DFT results

crystal & symmetry & system & theory & remark & result \\
\hline
Ag2Ta4O11 & R-3c, no. 167 & tantalum on the silver site (Ta_Ag) & r2SCAN with HSE06 band edges & further charges may be stable & (4+/3+) CTL above the VBM 3.43 eV; (4+/3+) CTL below the CBM 0.70 eV \\
Sr2AlGeP & P21/m, no. 11 & strontium vacancy (V_Sr), Wyck. 2e, frac. coords [0.18, 0.25, 0.4] & DD-RSH-CAM & - & (0/2-) CTL above the VBM 0.28 eV; (0/2-) CTL below the CBM 0.38 eV \\
ZnBe3Se4 & P-43m, no. 215 & zinc vacancy (V_Zn) & r2SCAN with HSE06 band edges & further charges may be stable & (2+/0) CTL above the VBM 0.15 eV; (2+/0) CTL below the CBM 3.41 eV; (1-/2-) CTL above the VBM 1.41 eV; (1-/2-) CTL below the CBM 2.15 eV \\
high-pressure clinoenstatite (magnesium metasilicate) & - & silicon vacancy (V_Si) & hybrid DFT (HSE06) & - & (3-/4-) CTL above the VBM 4.09 eV; (3-/4-) CTL below the CBM 2.55 eV \\
glassy O0.7143Ta0.2857 & - & vanadium substituting for tantalum, mean of the individual site values & DFT (r2SCAN) & the same calculation in HSE06 failed its lab check; a learned potential made the glass & (1+/0) CTL above the VBM 0.21 eV; (0/1-) CTL above the VBM 2.20 eV; (1-/2-) CTL above the VBM 2.82 eV; (2-/3-) CTL above the VBM 3.82 eV \\
amorphous Si2N2O & - & Tl on Si's site, mean over sites & hybrid DFT (HSE06) & this method failed its lab check in oxides; a learned potential made the glass & (0/1-) CTL above the VBM 0.82 eV; (0/1-) CTL below the CBM 3.86 eV; (1-/2-) CTL above the VBM 3.53 eV; (1-/2-) CTL below the CBM 1.16 eV \\
bixbyite In2O3 & Ia-3 & Zn on In's site next to a vacancy of In & DFT (r2SCAN) & Zn_In–v_In(-4) may not be converged & (1-/4-) CTL above the VBM 1.78 eV \\
indium gallium zinc oxide (InGaZnO4) & P2/m, no. 10 & fluorine interstitial (F_i), ordered alloy & DFT (r2SCAN) & F_i can rearrange into a lower defect & (0/1-) CTL above the VBM 0.20 eV \\